[PET-MAD-S 1.6 (machine-learned potential)] rhombohedral Sn7S6Se (space group R-3) (remark: without LO-TO splitting): highest phonon wavenumber at q = 0 (without LO–TO splitting) = 193 cm⁻¹
[SevenNet-l3i5 (machine-learned potential)] cubic PbZr3Ba4O12 (space group Im-3m), -1.6% axial strain in the [111] direction (remark: without LO-TO splitting): highest phonon wavenumber at q = 0 (without LO–TO splitting) = 744 cm⁻¹